Q: What does HSE06 give for the (21-30) surface of CuH (space group P63mc) (ending in CuH over CuH, from the bulk band edges)?
A: The surface EA is 3.55 eV.

Q: What does LDA give for Cl₂OV (space group No. 12) (on the lattice of NbOCl2)?
A: The total magnetic moment per atom is 0.25 μB per atom.

Q: What does r²SCAN+rVV10 give for Al(NO₃)(SeO₄)·7H₂O (space group No. 2)?
A: The effective hole mass along a direction 4 degrees from the crystallographic b axis is 34 mₑ.

Q: What does r2SCAN give for Cu₂La₈Pd (space group No. 12)?
A: The orbital-resolved DOS at E_F for La 5d (eV⁻¹ per La atom) is 0.88, the orbital-resolved DOS at E_F for La 4f (eV⁻¹ per La atom) is 0.10, the orbital-resolved DOS at E_F for Pd 4d (eV⁻¹ per Pd atom) is 0.18 and the orbital-resolved DOS at E_F for Cu 3d (eV⁻¹ per Cu atom) is 0.087.

Task: estimate the r2SCAN result for AgMg₂Zn₃ (space group No. 166).
Answer: softest optical mode frequency at q = 0 (negative if unstable) 66.42 cm^-1

Q: What does PBEsol+DMFT give for AuNiO2 (space group C2/c) (on the lattice of AgNiO2)?
A: The max. long-lived d moment (PM state) is 1.581 μ_B and the largest equal-time local magnetic moment of any d shell is 1.737 μ_B.

Q: What does HSE06 give for ClCrPo (space group No. 59)?
A: The calculated bandgap energy is 0.00 eV.

Task: estimate the r2SCAN result for Gd₄S₁₂Si₃ (space group No. 161) (at 300 K).
Answer: force from third-order IFCs as % of that from second-order IFCs at classical thermal displacements 16, four-phonon scattering as a percentage of all scattering of heat-carrying phonons 16 and coherences' conductivity κ_C as a percentage of total lattice thermal conductivity 37

Task: estimate the r2SCAN result for Ir2InB2 (space group I4/mmm).
Answer: d_NN(B–B) 2.08 Å, distance between the nearest iridium and boron atoms 2.14 Å and d_NN(In–In) 2.95 Å

Q: What does HSE12s give for As₄GeSc₂Si₃Zr₂ (space group No. 42)?
A: The cell volume per atom is 18.3 Å³/atom.

Task: estimate the r²SCAN+rVV10 result for Bi₂Te₅W (space group No. 2).
Answer: ΔH_f -0.17 eV per atom

Task: estimate the r²SCAN+rVV10 result for C₁₄H₁₃ClHgN₄O₃ (space group No. 9).
Answer: distance between the nearest mercury and chlorine atoms 2.29 Å

Q: What does MACE-MPA-0 (machine-learned potential) give for GaInO₈W₂ (space group No. 44)?
A: The softest optical mode frequency at q = 0 (negative if unstable) is 76.16 cm^-1.

Q: What does HSE06 give for Sc₅Te₃ (space group No. 193)?
A: The calculated bandgap energy is 0.00 eV.

Q: What does r2SCAN give for Co₄MnSn₂Ti (space group No. 129)?
A: The total magnetic moment per atom is 0.88 μB per atom.

Q: What does r2SCAN give for Mo₃Rh₅ (space group No. 65)?
A: The R at λ = 450 nm is 69 %, the R at λ = 550 nm is 69 %, the R at λ = 633 nm is 71 % and the R at λ = 650 nm is 71 %.

Task: estimate the r²SCAN+rVV10 result for o'-P2O5 (space group Pnma) (at 300 K).
Answer: median heat-carrier speed in the most thermally conductive direction 3.4 km/s and median lifetime of heat-carrying phonons along the direction of highest thermal conductivity 3.6 ps

Q: What does r²SCAN with HSE06 band edges give for O-site N in Mg₃O₄Zn (space group No. 221) (site 3d at 0.5 0 0, in the growth that favours it most)?
A: The formation energy E_f of the defect with charge 0 for a Fermi level at the top of the valence band is 3.05 eV and the formation energy E_f of the defect with charge -1 for a Fermi level at the top of the valence band is 4.65 eV.

Task: estimate the r²SCAN with HSE06 band edges result for As-site Se in boron subarsenide (AsB₆) (remark: further charges may be stable).
Answer: 300 K emission peak width (FWHM) for capture of a VBM hole by the 0 charge state 0.34 eV

Q: What does SevenNet-0+D3(BJ) (machine-learned potential) give for BrCl₂Rb₃ (space group No. 164)?
A: The softest optical mode frequency at q = 0 (negative if unstable) is 50.88 cm^-1.

Q: What does r2SCAN give for BaCO₃ (space group No. 160)?
A: The single-crystal elastic constant C11 is 124 GPa, the single-crystal elastic constant C12 is 44.6 GPa, the single-crystal elastic constant C13 is 35.8 GPa, the single-crystal elastic constant C33 is 36.0 GPa, the single-crystal elastic constant C44 is 20.0 GPa and the single-crystal elastic constant C14 is -6.5 GPa.

Q: What does r2SCAN give for Ra2PaTiO6 (space group Fm-3m)?
A: The E above hull is 0.0 meV atom⁻¹, the cohesion energy is 6.50 eV per atom, the density is 8.78 g/cm³ and the SOC-corrected formation energy is -3.409 eV per atom.

Task: estimate the PET-OMat-S (machine-learned potential) result for a CrRhTi₂(110) slab (space group No. 123) (8.5 Å film).
Answer: surface energy 2.15 J/m2

Q: What does r²SCAN + SOC give for positive charge carriers (holes) in C₆H₆AgBF₄N₄ (space group No. 7)?
A: The Seebeck coefficient S at T = 900 K and doping concentration 1e+18 cm⁻³ is 735 uV/K, the Seebeck coefficient S at T = 900 K and doping concentration 1e+19 cm⁻³ is 536 uV/K, the Seebeck coefficient S at T = 900 K and doping concentration 1e+20 cm⁻³ is 339 uV/K and the Seebeck coefficient S at T = 900 K and doping concentration 1e+21 cm⁻³ is 150 uV/K.

Q: What does r²SCAN+U give for KNiH₉C₂O₁₀ (space group No. 2)?
A: The single-crystal elastic constant C11 is 57.7 GPa, the single-crystal elastic constant C12 is 33.2 GPa, the single-crystal elastic constant C13 is 28.3 GPa, the single-crystal elastic constant C22 is 92.3 GPa, the single-crystal elastic constant C23 is 40.4 GPa and the single-crystal elastic constant C33 is 56.2 GPa.

Task: estimate the r2SCAN result for a BaBr₃Na(001) slab (space group No. 62).
Answer: surface energy 0.26 J/m2

Task: estimate the HSE06 result for Nb₄SSe₃ (space group No. 187).
Answer: cell volume per atom 17.0 Å³/atom

Q: What does r2SCAN give for CoCuPt₁₄ (space group No. 38)?
A: The total magnetic moment per atom is 0.00 μB per atom.

Task: estimate the r2SCAN result for InLaO₆Te (space group No. 149).
Answer: powder SHG coefficient 0.53 pm/V, maximum SHG coefficient d for parallel pump and harmonic polarizations 0.77 pm/V and Miller's rule coefficient Δ 0.027 pm/V

Q: What does PBEsol give for a neutral vacant Na site in β2-F₆Na₂Th (27-atom cell)?
A: The net spin magnetization integrated over the cell is 1 μ_B and the largest atomic spin magnetic moment is 0.098 μ_B.

Task: estimate the PBEsol result for an As₂LaPd₂Sr(112̄0) slab (space group No. 164) (4.3 Å film).
Answer: work function 3.98 eV

Q: What does r2SCAN give for NaNdO₂ (space group No. 141)?
A: The cell volume per atom is 15.4 Å³/atom.